First-principles data

crystal  space group  system  functional  remark  result
MnPaPu2O8  Cmm2  -  r2SCAN+U  -  magnetic moment per atom 1.00 μB per atom
alpha-tin monoxide  -  V_O–K_Sn center  HSE06  -  defect magnetic moment μ in the q = +1 state 0 Bohr magnetons
Sc4Ni2Cu  R-3m  -  r2SCAN  metallic, and in good metals electrons carry most of the heat  bulk/shear modulus ratio 3.12; longitudinal wave speed cL 5.13 km s⁻¹; S-wave velocity VS 2.43 km s⁻¹; mean sound speed 2.74 km s⁻¹; θD 312 K; minimum lattice thermal conductivity 0.82 W/(m K)
Ba3Mo2O6N2  R-3m  -  DD-r2SCANH with spin-orbit coupling  -  calculated energy band gap 5.37 eV
MnCo5  P4/mmm  -  r2SCAN  -  magnetic polarization J 2.20 T; spin polarization of the density of states at the Fermi level -71 %
pyrite-type GeN2  -  -1% [111] uniaxial strain  GW (G0W0 from r2SCAN)  -  calculated Eg^dir 4.756 eV; median optical excitation energy 10.30 eV
Ba2SrWO6  C2/m  Sr_Ba, Δμ at the growth limit of lowest defect ΔHf  r2SCAN with HSE06 band edges  further charges may be stable  formation energy (charge 0, Fermi level at VBM) 0.12 eV
SrZnGa2  Cmcm  -  r2SCAN  -  cell parameter a 4.718 Å; b-axis length 10.68 Å; unit-cell parameter c 6.737 Å; crystal density 5.721 g/cm³; average nearest-neighbour interatomic distance 2.773 Å; smallest interatomic separation 2.582 Å
ZrRhPdPt  Pmmm  -  r2SCAN  -  C_abs/V of a small sphere in water (400–700 nm) 7.0 μm²/μm³; C_abs/V of a small sphere in water (700–1350 nm) 3.9 μm²/μm³
beta-quartz germanium dioxide  -  -  r2SCAN  -  mean net atomic charge of Ge from Bader analysis 2.61 e; mean net atomic charge of O from Bader analysis -1.31 e
Ta2NbRu  Fm-3m  neutral Ru vacancy, 32-atom cell  r2SCAN+SOC  -  DOS near EF (about ±0.4 eV) 0.770 states/eV per atom
tetragonal strontium titanate  I4/mcm  -  r2SCAN  -  strontium electric field gradient (Vzz) -0.84 ×10²¹ V/m²; asymmetry parameter η of the Sr EFG tensor 0.00; Sr NQCC (absolute value) 6.17 MHz; highest-frequency Sr NQR line 1.03 MHz; titanium electric field gradient (Vzz) 0.103 ×10²¹ V/m²; asymmetry parameter η of the Ti EFG tensor 0.00